Calculated properties

Formula; Symmetry; Case; Theory; Result
SrSi7P10; P1; at 600 K; r2SCAN meta-GGA; "frequency at 50% cumulative lattice thermal conductivity for 100 nm grains 115 cm^-1; frequency at 90% cumulative lattice thermal conductivity for 100 nm grains 322 cm^-1"
monoclinic manganese zirconium tantalum oxide (MnZr2TaO8); C2/m; for T = 600 K; r²SCAN+U; "frequency at 50% cumulative lattice thermal conductivity for 100 nm grains 96 cm^-1; frequency at 90% cumulative lattice thermal conductivity for 100 nm grains 315 cm^-1"
orthorhombic samarium tin sulfide (Sm2SnS5); Pbam; for T = 300 K; r2SCAN meta-GGA; "frequency at 50% cumulative lattice thermal conductivity for 100 nm grains 75 cm^-1; frequency at 90% cumulative lattice thermal conductivity for 100 nm grains 155 cm^-1"
monoclinic barium uranium telluride (BaUTe4); C2/m; for T = 600 K; r²SCAN+rVV10; "frequency at 50% cumulative lattice thermal conductivity for 100 nm grains 37 cm^-1; frequency at 90% cumulative lattice thermal conductivity for 100 nm grains 90 cm^-1"
monoclinic BaVO2(AsO4); P21/c; for T = 300 K; r2SCAN meta-GGA; "frequency at 50% cumulative lattice thermal conductivity for 100 nm grains 47 cm^-1; frequency at 90% cumulative lattice thermal conductivity for 100 nm grains 210 cm^-1"
Ba2CaIrO6; Fm-3m; at 300 K; r2SCAN meta-GGA; "frequency at 50% cumulative lattice thermal conductivity for 100 nm grains 85 cm^-1; frequency at 90% cumulative lattice thermal conductivity for 100 nm grains 263 cm^-1"
tetragonal calcium selenide (CaSe2); I4/mcm; for T = 300 K; r2SCAN meta-GGA; "frequency at 50% cumulative lattice thermal conductivity for 100 nm grains 71 cm^-1; frequency at 90% cumulative lattice thermal conductivity for 100 nm grains 139 cm^-1"
Ca2TiO4; Pnma; at 600 K; r2SCAN meta-GGA; "frequency at 50% cumulative lattice thermal conductivity for 100 nm grains 84 cm^-1; frequency at 90% cumulative lattice thermal conductivity for 100 nm grains 212 cm^-1"
monoclinic barium manganese oxide (Ba2MnO3); C2/c; for T = 300 K; r²SCAN+U; "frequency at 50% cumulative lattice thermal conductivity for 100 nm grains 49 cm^-1; frequency at 90% cumulative lattice thermal conductivity for 100 nm grains 189 cm^-1"
Gd3YO6; R-3; at 300 K; r2SCAN meta-GGA; "frequency at 50% cumulative lattice thermal conductivity for 100 nm grains 70 cm^-1; frequency at 90% cumulative lattice thermal conductivity for 100 nm grains 149 cm^-1"
BaMo2O5(SeO3)2; Cmc21; at 300 K; r2SCAN meta-GGA; frequency at 50% cumulative lattice thermal conductivity for 100 nm grains 52 cm^-1
tetragonal indium tin molybdenum oxide (InSnMoO6); P42nm; for T = 600 K; r²SCAN+U; "frequency at 50% cumulative lattice thermal conductivity for 100 nm grains 96 cm^-1; frequency at 90% cumulative lattice thermal conductivity for 100 nm grains 226 cm^-1"